- AlAuPt2 [#123]: DFT-PBEsol cell volume (4 atoms) 60.28 Å³
- PbBaPCl [#25]: r2SCAN+rVV10 conventional cell volume (Z = 1) 125.4 Å³